Crystal	Theory	Remark	Young's modulus (Y) [GPa]	Mean number of nearest neighbours	Average bond length [Å]	Energy of formation [eV/atom]	Pressure [GPa]
amorphous C59Si23N18 at 2.581 g/cm³	r²SCAN+rVV10	a learned potential made the glass	253.295	3.345	1.647	0.052	-2.309
melt-quenched amorphous SiC0.065N0.234 (mass density 2.630 g cm⁻³)	r²SCAN+rVV10	a learned potential made the glass	149	3.83	2.137	-0.0842	1.4